{"compound": "Ca₃Ni₄Al₇", "space_group": "#12", "method": "DFT-r2SCAN", "volume of the conventional unit cell [Å³]": 478.8, "number of atoms in the cell": 28, "volume per atom [Å³]": 17.10}
{"compound": "KAt", "space_group": "#225", "method": "MS-B86bl", "volume of the conventional unit cell [Å³]": 430.8, "number of formula units Z": 4}
{"compound": "NaLiSc2F8", "space_group": "P2/m", "method": "SevenNet-0 (machine-learned potential)", "volume of the conventional unit cell [Å³]": 145.9, "number of atoms in the cell": 12, "volume per atom [Å³]": 12.16}
{"compound": "Co3Ta2Te10", "space_group": "C2/m", "method": "r²SCAN+rVV10", "volume of the conventional unit cell (30 atoms) [Å³]": 759.9}